Within GGA-PBEsol, a neutral vacancy on the niobium sublattice (V_Nb) (site 1 of 2) in ZrNb2N3 (No. 155) (48-atom supercell, elemental reference states) is found to have a ΔEf of 3.50 eV.

A thin film exposing the (110) face of Sc2CoGa (about 9 Å thick, with aluminum in place of the outermost gallium) was studied in HSEsol, where its density of states within about 0.2 eV of the Fermi energy equals 0.539 states/eV per atom.

Within GGA-PBEsol, IrCuAl4 (No. 124) is found to have a density of states within about 0.4 eV of the Fermi energy of 0.406 states/eV per atom, a shear modulus (VRH average) of 19.75 GPa, an E_Hill of 56.05 GPa, an elastic modulus C11 of 138.4 GPa, an elastic modulus C12 of 136.3 GPa and an elastic modulus C13 of 80.39 GPa.

Ag4SbTe2 (No. 5) was studied in r2SCAN+rVV10, where its plasma frequency equals 2.11 eV, its square root of the mean-square Fermi velocity equals 3.91 ×10⁵ m/s, its ρλ equals 45.4 ×10⁻¹⁶ Ω m², its ħω_p,min equals 1.60 eV, its maximum plasma energy ħω_p equals 2.48 eV and its ρλ along the most favorable axis equals 34.1 ×10⁻¹⁶ Ω m².

Potassium substituting for barium (K_Ba) in Ba3HfF10 (No. 63) (Wyckoff position 4c at (0, 0.11, 0.25)) was studied in HSE06 hybrid DFT (remark: further charges may be stable), where its (0/1-) thermodynamic transition level above the valence band edge equals 1.30 eV and its (0/1-) thermodynamic transition level below the conduction band edge equals 7.65 eV.

The 99Ru Mössbauer resonance in HfRuZn11 (No. 12) was studied in r2SCAN meta-GGA, where its Ru isomer shift relative to Ru metal equals -0.43 mm/s, its quadrupole coupling eQV_zz at the Ru site equals 0.23 mm/s, its zz component of the Ru electric-field-gradient tensor in its principal axis system equals 2.95 ×10²¹ V/m² and its (Vxx − Vyy)/Vzz at the Ru site equals 0.32.

Within mBJ, monoclinic BaCO3 (under an applied pressure of 12 GPa) is found to have a calculated band gap of 6.45 eV.

CsRbGa2Cl8 (No. 148) was studied in r2SCAN+rVV10, where its energy above hull (E_hull) equals 8 meV per atom, its cohesive energy equals 3.33 eV per atom and its D_calc equals 2.86 g/cm^3.

Cl on O's site in C6H6N4O3Pb (P-1) (site 2i at 0.21 0.11 0.02, in equilibrium with the phases into which the crystal would decompose) was studied in r2SCAN+rVV10 with HSE06 band edges (remark: further charges may be stable), where its defect formation energy at mid-gap equals 1.35 eV.

GeAsP (P21) was studied in r2SCAN and r2SCAN+rVV10, where its refractive index n for polarisation along θ = 6° from z, φ = 0° from x equals 3.316, its refractive index n for polarisation along θ = 84° from z, φ = 180° from x equals 3.549 and its nb equals 3.558.

Rb2BeO2 (Ibam) was studied in GGA-PBEsol, where its min. optical phonon freq. at Γ (imag. as negative) equals 45.33 1/cm, its orientationally averaged electronic relative permittivity εr,∞ equals 3.217 and its orientationally averaged refractive index in the long-wavelength limit equals 1.794.

Within HISS, Ga3AlPN3 (No. 6) is found to have a calculated band gap of 1.38 eV.